monoclinic Na2 O6 U1 V2 (space group C2/m) / r2SCAN+U / U atomic magnetic moment μ(U) 1.09 Bohr magnetons / V atomic magnetic moment μ(V) 1.83 Bohr magnetons
rhombohedral Br6 Li2 Mn1 Sr1 (space group R3) / r2SCAN+U+rVV10 / Mn atomic magnetic moment μ(Mn) 4.57 Bohr magnetons
rhombohedral Cd3 Cs2 F12 Sc1 (space group R-3m) / r2SCAN / Cd atomic magnetic moment μ(Cd) 0.08 Bohr magnetons
tetragonal Co1 Cr1 Ga2 Rh4 (space group P4/mmm) / r2SCAN / Cr atomic magnetic moment μ(Cr) 2.45 Bohr magnetons / Co atomic magnetic moment μ(Co) 2.05 Bohr magnetons / Rh atomic magnetic moment μ(Rh) 0.20 Bohr magnetons